First-principles data

Q: What does r2SCAN+rVV10 give for Fm-3m GeTe(100) on P63mc InN(11-20)?
A: The shortest distance across is 2.00 Å.

Q: What does r2SCAN+rVV10 give for the MoB₂ (01-12)/Bi₂Se₃ (0001) interface?
A: The shortest distance across is 2.02 Å and the interface dipole is -0.71 eV.

Task: estimate the r2SCAN+rVV10 result for the TaSi₂ (0001)/MoSe₂ (0001) interface.
Answer: shortest distance across 2.75 Å and interface dipole -0.09 eV

Task: estimate the r2SCAN+rVV10 result for the Cu₆Sn₅ (110)/CaSe (100) interface.
Answer: shortest distance across 2.42 Å and interface dipole 1.21 eV

Q: What does r2SCAN+rVV10 give for the PtCoO₂ (01-12)/orthorhombic BaTiO₃ (010) interface?
A: The shortest distance across is 1.88 Å and the interface dipole is 1.27 eV.

Task: estimate the r2SCAN+rVV10 result for the AgInSe₂ (110)/Cu₂O (110) interface.
Answer: shortest distance across 2.21 Å

Q: What does r2SCAN+rVV10 give for P4/nmm CuMnAs(001) on Fdd2 TiP2S6(100)?
A: The shortest distance across is 2.21 Å and the interface dipole is -0.783 eV.

Q: What does r2SCAN+rVV10 give for the TiSi (110)/K₃Bi (10-11) interface?
A: The shortest distance across is 2.84 Å and the interface dipole is 2.42 eV.

Q: What does r2SCAN+rVV10 give for Fm-3m Cu(111) on Fm-3m HgF2(111)?
A: The shortest distance across is 2.05 Å and the interface dipole is -1.39 eV.

Task: estimate the r2SCAN+rVV10 result for the TiSi₂ (010) [Cmcm]/WN (10-12) interface.
Answer: shortest distance across 2.46 Å

Q: What does r2SCAN+rVV10 give for the hexagonal La (0001)/PbSe (111) interface?
A: The shortest distance across is 2.85 Å.

Q: What does r2SCAN+rVV10 give for P-6m2 WN(0001) on Fm-3m BaTe(100)?
A: The shortest distance across is 2.81 Å and the interface dipole is 2.68 eV.

Task: estimate the r2SCAN+rVV10 result for the Nb (111)/Y₂SiO₅ (11-1) interface, lattice match 2.
Answer: shortest distance across 2.06 Å and interface dipole 1.73 eV

Q: What does r2SCAN+rVV10 give for the Ta (110)/NbAs (001) interface?
A: The shortest distance across is 2.54 Å.

Task: estimate the r2SCAN+rVV10 result for Pnnm FeP2(101) on Fdd2 Au2O3(110).
Answer: shortest distance across 1.53 Å

Q: What does r2SCAN+rVV10 give for the ZrNi₃ (0001)/RbNdSe₂ (0001) interface?
A: The shortest distance across is 3.41 Å and the interface dipole is 2.51 eV.